Simulation summary

According to r2SCAN+rVV10, C$_6$H$_8$FeN$_{10}$O$_2$S$_2$ [C2/c] has a minimum O–H interatomic distance of 0.98 Å, a minimum C–H interatomic distance of 1.08 Å, a minimum C–N interatomic distance of 1.18 Å, a smallest nitrogen–nitrogen separation d$_{min}$ of 1.27 Å, a minimum C–S interatomic distance of 1.61 Å and a minimum Fe–N interatomic distance of 2.02 Å. According to r2SCAN, Pd4Cu5Sb [P-1] has a minimum Pd–Cu interatomic distance of 2.59 Å, a smallest copper–copper separation d$_{min}$ of 2.60 Å and a minimum Pd–Sb interatomic distance of 2.63 Å. According to r2SCAN+rVV10, Cs$_2$PoBr$_4$Cl$_2$ [I4/mmm] has a minimum Po–Cl interatomic distance of 2.61 Å, a minimum Po–Br interatomic distance of 2.76 Å and a minimum Cs–Br interatomic distance of 3.82 Å. At the r2SCAN+U level, Mg2Co3O8 [P-1] shows a minimum Co–O interatomic distance of 1.77 Å and a minimum Mg–O interatomic distance of 2.05 Å. At the r2SCAN level, Ag$_5$Ca [F$\bar{4}$3m] shows a smallest silver–silver separation d$_{min}$ of 2.76 Å and a minimum Ca–Ag interatomic distance of 3.24 Å. At the r2SCAN+rVV10 level, SiP$_4$H$_8$ [P2$_1$/c] shows a minimum P–H interatomic distance of 1.42 Å and a minimum Si–P interatomic distance of 2.26 Å. At the r2SCAN+rVV10 level, SmPm$_2$K$_3$Te$_6$ [C2/m] shows a minimum Sm–Te interatomic distance of 3.15 Å, a minimum Pm–Te interatomic distance of 3.16 Å and a minimum K–Te interatomic distance of 3.48 Å. At the r2SCAN+rVV10 level, LiBa2GaS4 [P21/m] shows a minimum Ga–S interatomic distance of 2.27 Å, a minimum Li–S interatomic distance of 2.37 Å and a minimum Ba–S interatomic distance of 3.15 Å. According to r2SCAN+rVV10, Ca2Zn2Bi3 [C2/m] has a minimum Zn–Bi interatomic distance of 2.76 Å and a minimum Ca–Bi interatomic distance of 3.17 Å. According to r2SCAN, Mg7Rh2In2 [Immm] has a minimum Mg–Rh interatomic distance of 2.67 Å, a smallest magnesium–magnesium separation d$_{min}$ of 2.83 Å and a minimum Rh–In interatomic distance of 2.87 Å. At the r2SCAN level, InSrBa [I4mm] shows a minimum Sr–In interatomic distance of 3.47 Å and a minimum Ba–In interatomic distance of 3.67 Å. According to r2SCAN, Ni$_7$Ti$_6$ [R$\bar{3}$m] has a smallest nickel–nickel separation d$_{min}$ of 2.36 Å and a minimum Ti–Ni interatomic distance of 2.57 Å. According to r2SCAN+rVV10, C$_{18}$H$_{15}$NO$_2$ [P$\bar{1}$] has a minimum C–H interatomic distance of 1.08 Å, a minimum C–O interatomic distance of 1.22 Å, a smallest carbon–carbon separation d$_{min}$ of 1.36 Å and a minimum C–N interatomic distance of 1.39 Å. At the r2SCAN+rVV10 level, Bi$_2$Cs$_3$Br$_6$Cl$_3$ [P$\bar{3}$m1] shows a minimum Bi–Br interatomic distance of 2.73 Å, a minimum Bi–Cl interatomic distance of 2.84 Å and a minimum Cs–Cl interatomic distance of 3.89 Å. According to r2SCAN, Hf3N2 [P-3m1] has a minimum Hf–N interatomic distance of 2.22 Å. At the r2SCAN level, MnTi$_6$Se$_2$ [P$\bar{6}$2m] shows a minimum Ti–Mn interatomic distance of 2.42 Å and a minimum Ti–Se interatomic distance of 2.65 Å.